NiSi2 in Fm-3m
functional: the RPA on formation and cohesion (on r2SCAN's orbitals)
atomisation energy per atom within the random phase approximation (RPA): 4.62 eV atom⁻¹
RPA-calculated E_form: -0.226 eV atom⁻¹
measured: formation enthalpy = -86.5 kJ/mol (298 K)

Zr5Os3C in P4/mmm
functional: the RPA on formation and cohesion (on r2SCAN's orbitals)
atomisation energy per atom within the random phase approximation (RPA): 7.57 eV atom⁻¹

rhombohedral NaYS2 in #166
functional: the RPA on formation and cohesion (on r2SCAN's orbitals)
atomisation energy per atom within the random phase approximation (RPA): 4.87 eV atom⁻¹
RPA-calculated E_form: -2.179 eV atom⁻¹